Calculated properties

PET-OMAD-S (machine-learned potential) predicts that HgSnAsSb (I2_12_12_1) (remark: metallic, and in good metals electrons carry most of the heat; the lattice part leaves out scattering by electrons, so may be too high) has a frequency of the lowest Γ-point optical mode (negative values denote imaginary frequencies) of 22.37 cm⁻¹, a lattice thermal conductivity (κxx + κyy + κzz)/3 at 300 K of 0.698 W/(m·K) and an isotopically pure lattice thermal conductivity κ_pure at 300 K, averaged over x, y and z of 0.700 W/(m·K). PET-MAD-S 1.6 (machine-learned potential) gives SrCaCd2 (Fm-3m) (using the SrCaAg2 cell parameters) a frequency of the lowest Γ-point optical mode (negative values denote imaginary frequencies) of 75.35 cm⁻¹. GGA-PBEsol predicts that Li2Ga2S3Te (C2) has a frequency of the lowest Γ-point optical mode (negative values denote imaginary frequencies) of 77.16 cm⁻¹. GGA-PBEsol gives Li2CuBi (F-43m) a frequency of the lowest Γ-point optical mode (negative values denote imaginary frequencies) of 114.2 cm⁻¹. PET-OMat-S (machine-learned potential) gives MgSc3Ru6Ni2 (R3m) a frequency of the lowest Γ-point optical mode (negative values denote imaginary frequencies) of 77.27 cm⁻¹. r²SCAN predicts that SrGe2S3 (P-3m1) has a frequency of the lowest Γ-point optical mode (negative values denote imaginary frequencies) of -102.7 cm⁻¹. r²SCAN predicts that BaSeI (Immm) (using the BaTeI cell parameters) has a frequency of the lowest Γ-point optical mode (negative values denote imaginary frequencies) of 39.76 cm⁻¹, a mean high-frequency relative permittivity of 3.638 and a long-wavelength index of refraction (isotropic average) of 1.907. r²SCAN gives TiSiC2 (P3m1) (external pressure of 6 GPa) a frequency of the lowest Γ-point optical mode (negative values denote imaginary frequencies) of 210.6 cm⁻¹, a lattice thermal conductivity (κxx + κyy + κzz)/3 at 300 K of 105.8 W/(m·K), a lattice thermal conductivity perpendicular to the c axis at 300 K of 124.2 W/(m·K), a lattice thermal conductivity κL along c at 300 K of 68.88 W/(m·K) and an isotopically pure lattice thermal conductivity κ_pure at 300 K, averaged over x, y and z of 114.2 W/(m·K). HSE predicts that VPt (P4/mmm) ((001) in-plane biaxial strain of +1%) has a frequency of the lowest Γ-point optical mode (negative values denote imaginary frequencies) of 174.1 cm⁻¹. MACE-MPA-0 (machine-learned potential) gives YScIn2N4 (C2/m) a frequency of the lowest Γ-point optical mode (negative values denote imaginary frequencies) of 95.79 cm⁻¹. GGA-PBEsol predicts that In2GaN2As (P3m1) (+3% shear strain between [1-100] and [11-20]) has a frequency of the lowest Γ-point optical mode (negative values denote imaginary frequencies) of 55.18 cm⁻¹. PET-OMat-S (machine-learned potential) gives Ga3Al3P2Sb4 (P3m1) a frequency of the lowest Γ-point optical mode (negative values denote imaginary frequencies) of 30.02 cm⁻¹. r²SCAN predicts that chalcopyrite NaPN2 has a frequency of the lowest Γ-point optical mode (negative values denote imaginary frequencies) of 149.7 cm⁻¹, a mean high-frequency relative permittivity of 3.782, a long-wavelength index of refraction (isotropic average) of 1.945 and a refractive index difference ne − no of -0.015. SOGGA predicts that Zn2HgSe2Te (Cm) (+2.25% shear strain between [100] and [010]) has a frequency of the lowest Γ-point optical mode (negative values denote imaginary frequencies) of 17.75 cm⁻¹. HSE gives Co4PtAl5 (P4/mmm) (+2.25% shear strain between [110] and [001]) a frequency of the lowest Γ-point optical mode (negative values denote imaginary frequencies) of 53.62 cm⁻¹. N12 gives TiNbMoZn (P4mm) a frequency of the lowest Γ-point optical mode (negative values denote imaginary frequencies) of 126.8 cm⁻¹. HSE predicts that ScMn2Si2 (I4/mmm) (remark: doubtful) has a frequency of the lowest Γ-point optical mode (negative values denote imaginary frequencies) of 170.4 cm⁻¹. r²SCAN predicts that BeAl2Te3Se (P1) (+3% [100] uniaxial strain, lateral dimensions fixed) has a frequency of the lowest Γ-point optical mode (negative values denote imaginary frequencies) of 77.63 cm⁻¹, a mean high-frequency relative permittivity of 6.660 and a long-wavelength index of refraction (isotropic average) of 2.581. r²SCAN gives HgZn3Se2Te2 (R3m) a frequency of the lowest Γ-point optical mode (negative values denote imaginary frequencies) of 19.59 cm⁻¹. GGA-PBEsol predicts that silicon(IV) oxide (C2) (uniaxial strain ε = +1.5% along [100]) has a frequency of the lowest Γ-point optical mode (negative values denote imaginary frequencies) of 52.77 cm⁻¹, a mean high-frequency relative permittivity of 2.058 and a long-wavelength index of refraction (isotropic average) of 1.434. As measured, unstrained SiO2 (amorphous) has an electronic permittivity of 2.15 (high-frequency dielectric constant). As measured, unstrained SiO2 (quartz, P3121) has a refractive index of 1.553 (at 589.3 nm, 293 K). PET-OMat-S (machine-learned potential) predicts that MnInGaTe4 (I-4) (remark: not the ground state) has a frequency of the lowest Γ-point optical mode (negative values denote imaginary frequencies) of 47.69 cm⁻¹. GFN1-xTB (tight binding) gives SnGe5Si2 (Cmm2) ((001) in-plane biaxial strain of +3%) a frequency of the lowest Γ-point optical mode (negative values denote imaginary frequencies) of 56.77 cm⁻¹. GGA-PBEsol predicts that Zn3Te2Se (Immm) has a frequency of the lowest Γ-point optical mode (negative values denote imaginary frequencies) of -51.54 cm⁻¹. SevenNet-0 (machine-learned potential) gives Nb2Cu3 (Immm) (using the Nb2Pd3 cell parameters) a frequency of the lowest Γ-point optical mode (negative values denote imaginary frequencies) of 54.40 cm⁻¹.